Simulation summary

Crystal & Space group & Functional & Result \\
\hline
vanadium disulfide & P6$_3$mc, #186 & r2SCAN+rVV10 & cell volume (Z = 4) 211.3 Å³ \\
MgSSe$_3$Ta$_2$ & Pmn2$_1$, #31 & r2SCAN meta-GGA & unit-cell volume (14 atoms) 278.8 Å³ \\
InPt$_2$ & P6$_3$/mmc, #194 & r2SCAN meta-GGA & conventional cell volume 101.5 Å³; number of formula units Z 2; volume per atom 16.91 Å³ \\
As$_5$Ga$_6$Sb & P3m1, #156 & r2SCAN+D3(BJ) & unit cell volume (Z = 1) 280.6 Å³; volume per atom 23.38 Å³ \\
PtSnZr & Pnma, #62 & r2SCAN meta-GGA & unit-cell volume 241.1 Å³; number of atoms in the cell 12; volume per atom 20.09 Å³ \\
cadmium pyrovanadate & C2/m, #12 & r2SCAN meta-GGA & unit cell volume (Z = 2) 309.3 Å³ \\
MgPbF6 & Fm-3m & MS0 & unit cell volume (Z = 4) 529.6 Å³ \\
AsGe$_2$Hg$_2$P$_3$ & C2, #5 & PBEsol+D3(BJ) & cell volume V 357.4 Å³; number of formula units Z 2; volume per atom 22.33 Å³ \\
AgInCr4S8 & F-43m & r2SCAN meta-GGA & volume of the conventional unit cell 1075 Å³; number of atoms in the cell 56 \\
Al$_2$PdPtSc$_4$ & Pmm2, #25 & DFT (PBEsol) & cell volume V 151.1 Å³; number of formula units Z 1 \\
Ca$_3$N$_3$Nb & Cmcm, #63 & DFT (PBEsol) & unit-cell volume 467.9 Å³; number of formula units Z 4; volume per atom 16.71 Å³ \\
KGaCuAs2 & P-4m2 & PET-OMAD-S (machine-learned potential) & unit-cell volume 123.7 Å³; number of formula units Z 1 \\
HfO$_5$Y$_2$ & Cmcm, #63 & DFT (PBEsol) & unit cell volume (Z = 4) 487.9 Å³ \\
AlIn$_3$N$_4$ & R$\bar{3}$m, #166 & r2SCAN meta-GGA & cell volume V (hexagonal axes) 277.4 Å³; number of formula units Z 3 \\
Na3PN2O6 & Imm2 & r2SCAN meta-GGA & unit-cell volume (24 atoms) 331.4 Å³ \\
MoTa$_6$V & I4/mmm, #139 & r2SCAN meta-GGA & unit cell volume 276.2 Å³; number of formula units Z 2 \\